Calculated properties

[r²SCAN] Zr₁₀NiSnSb₄ (I422): E above hull = 21 meV per atom, cohesive energy per atom = 5.39 eV/atom, N(EF) = 0.68 per eV per atom, γ_band = 25.6 mJ/(mol K²), mass per unit volume = 7.59 g/cm³, DFT+SOC formation energy = -0.702 eV/atom
[r²SCAN+rVV10] PtTe5 (Cmmm): E above hull = 80 meV per atom, cohesive energy per atom = 3.24 eV/atom, N(EF) = 0.24 per eV per atom, γ_band = 3.42 mJ/(mol K²), mass per unit volume = 7.70 g/cm³, DFT+SOC formation energy = -0.113 eV/atom